DFT results

GaAlSSe2 (Cc, no. 9) | PBE0-1/3 | volume of the conventional unit cell: 483.9 Å³ | number of atoms in the cell: 20
Rb3TaSeTe3 (R3m) | LDA | volume of the conventional unit cell (hexagonal axes, 24 atoms): 896.2 Å³
CsCrO3Br (C2/m, no. 12) | r²SCAN+U | volume of the conventional unit cell: 598.1 Å³ | number of atoms in the cell: 24
Bi2FeAlO6 (R3, no. 146) | PBEsol (remark: not the ground state) | volume of the conventional unit cell (hexagonal axes, 30 atoms): 351.8 Å³
LiPt4CdP (P4/mmm, no. 123) | r2SCAN | volume of the conventional unit cell (7 atoms): 107.7 Å³
Mg2InNbO6 (R3, no. 146) | r²SCAN+rVV10 | volume of the conventional unit cell (hexagonal axes, 30 atoms): 333.3 Å³ | volume per atom: 11.11 Å³
SrCaAuAs (F-43m) | vdW-DF-C09 | volume of the conventional unit cell (16 atoms): 397.1 Å³
Hf2Co3Ni4 (C2/m, no. 12) | r2SCAN | volume of the conventional unit cell: 226.3 Å³ | number of formula units Z: 2 | volume per atom: 12.57 Å³